DFT results

Ga4PAsSb2 in P3m1, trigonal by DFT-HSE06 => unit cell volume 200.5 Å³, number of formula units Z 1
Ni3Au2Zn4 in C2/m, monoclinic by DFT-r2SCAN => unit cell volume (Z = 2) 237.8 Å³, volume per atom 13.21 Å³